beta′-ZnCu | r2SCAN meta-GGA | elastic tensor component C11 147 GPa | elastic tensor component C12 130 GPa | elastic tensor component C44 99.3 GPa; vs experimental value: C11 = 129.1 GPa (single crystal), C12 = 109.7 GPa (298 K, adiabatic), C44 = 82.4 GPa (298 K, adiabatic)
rhombohedral MgBaF2 in R-3m, No. 166 | r2SCAN meta-GGA | heat of formation -2.9 eV atom⁻¹
orthorhombic RuK2O4 in Pnma, No. 62 | r2SCAN meta-GGA | heat of formation -1.5 eV atom⁻¹
monoclinic Mn3Tl2Te6 in C2/m, No. 12 | r2SCAN+rVV10 | average Bader volume of Tl 29.9 Å3 | average Bader volume of Mn 12.9 Å3 | average Bader volume of Te 37.1 Å3